| formula | space group | method | remark | result |
|---|---|---|---|---|
| Li2CaNi6Rh3 | R-3m | PBE | - | unit cell volume (hexagonal axes, 36 atoms) 513.4 Å³; volume per atom 14.26 Å³ |
| Ti₂TaVSi₄ | Pmmm | PET-OMAD-S (machine-learned potential) | - | unit cell volume (8 atoms) 113.4 Å³ |
| ThCr2Si2-type SrCo₂Si₂ | - | PET-OMat-S (machine-learned potential) | - | unit cell volume 167.0 Å³; number of atoms in the cell 10 |
| Ba₂Au₂HfS₅ | C2/m | r2SCAN | - | unit cell volume 485.9 Å³; number of formula units Z 2 |
| lead metagermanate | Pm3̄m | PBEsol | - | unit cell volume (Z = 1) 56.67 Å³ |
| Ni₂AlSi | Fm3̄m | HSE06 | - | unit cell volume 178.6 Å³; number of formula units Z 4; volume per atom 11.16 Å³ |
| AgSnGe₂Te₄ | P2/m | SevenNet-l3i5 (machine-learned potential) | - | unit cell volume 223.9 Å³; number of formula units Z 1 |
| BaCo₂Ta₈Se₈ | P4₂/m | PBEsol | - | unit cell volume (38 atoms) 1241 Å³ |
| V₈Mo₄Cr | C2/m | r2SCAN | - | unit cell volume (26 atoms) 357.8 Å³; volume per atom 13.76 Å³ |
| BiCO3 | R3m | rev-vdW-DF2 | - | unit cell volume (hexagonal axes) 426.3 Å³; number of formula units Z 6; volume per atom 14.21 Å³ |
| BaHOBr | P6₃mc | r2SCAN | - | unit cell volume (Z = 2) 189.6 Å³ |
| SC16 aluminium arsenide | - | r2SCAN | - | unit cell volume (16 atoms) 338.2 Å³ |
| GaTaO4 | C2/m | MACE-MPA-0 (machine-learned potential) | - | unit cell volume 310.6 Å³; number of atoms in the cell 24 |
| MoFe₃Si₂ | P4/mmm | MACE-MPA-0 (machine-learned potential) | - | unit cell volume (6 atoms) 66.04 Å³ |
| titanium(II) selenide | P6̄m2 | HSE06 | - | unit cell volume 33.25 Å³; number of atoms in the cell 2 |
| Au₄Cu₄Sn | I4/m | PET-OMAD-S (machine-learned potential) | doubtful: it relaxed to a cell whose proportions differ from the given one's by over 8% | unit cell volume 275.0 Å³; number of formula units Z 2 |